According to PBE0, titanium replacing hafnium neighboring boron replacing silicon in hafnon (hafnium silicate) (remark: the host may rearrange around B_Si–Ti_Hf(+1)) has a (+1/0) CTL above the VBM of 1.12 eV.
At the r2SCAN level, the (101) surface plane of Ta4VMn5 (P4/mmm) (5.9-Å-thick slab) shows a mean nearest-neighbor separation of 2.402 Å, a geometric slab thickness excluding atomic radii of 4.900 Å and a minimum distance between any two atoms of 2.238 Å.